Computed values

formula	symmetry	system	method	instantaneous local magnetic moment along one axis from DMFT on the frontier bands [μ_B]
tetragonal Ba2ZrMoO6	No. 139	u: 2.7, j: 0.32, bands: r2scan, kelvin: 600	r2SCAN+DMFT on the frontier bands at 600 K with U = 2.7 eV and J = 0.32 eV	1.97